We ran HSE06@PBE on chalcopyrite-type NaPN2 and found that its calculated Eg^dir is 6.306 eV. When α-aluminium fluoride (constrained to the GaF3 lattice) is calculated with DFT (PBEsol), the average nearest-neighbor distance is 1.825 Å and the average of the 6 shortest interatomic distances from the Al site is 1.825 Å. When tetragonal ScInN2 (scandium indium nitride) [P4/nmm, #129] is calculated with DFT (PBEsol), the electron band mass is 0.29 mₑ. We ran r2SCAN+rVV10 on tetragonal TiCuGeAs [P4/nmm, #129] and found that its ρ_calc is 7.17 g/cm3, its formation energy ΔEcp relative to the most competing phases is 57 meV per atom, its cohesive energy (E_coh) is 4.53 eV atom⁻¹ and its total density of states (TDOS) at EF is 0.21 per eV per atom. When rock-salt ScBi [Fm-3m] is calculated with DFT (PBE), the volume is 27.8 A^3/atom. We ran DFT (PBEsol) on ilmenite cadmium metastannate [R-3, #148] and found that its ΔHf is -1.52 eV atom⁻¹. We ran r2SCAN+U on LiNi3Ti2O9 [P1] and found that its largest local moment is 1.59 μB, its magnetisation μ0M is 0.24 T and its ferromagnetic stabilization energy relative to the lowest competing magnetic order is 6 meV per magnetic atom. When RuAu [P-6m2] is calculated with DFT-LDA, the calculated Eg is 0.00 eV. We ran DFT (PBEsol) on CsCl-type RhIn (remark: without LO-TO splitting) and found that its maximum zone-center phonon frequency (no LO-TO splitting) is 179 cm^-1. When LiInO2 [I41/amd] is calculated with r2SCAN meta-GGA, the ρ_calc is 5.86 g/cm3, the formation energy ΔEcp relative to the most competing phases is -42 meV per atom and the cohesive energy (E_coh) is 4.36 eV atom⁻¹. When tetragonal GdCo2P2 (gadolinium cobalt phosphide) [I4/mmm, #139] is calculated with r2SCAN meta-GGA, the elastic shear modulus is 108 GPa and the modulus of elasticity is 262 GPa. We ran PBE+D3(BJ) on a two-dimensional structure of monoclinic HfSnSe4 (hafnium tin selenide) [P2/m, #10] (1 monolayer) and found that its energy of cleavage is 0.37 J/m^2.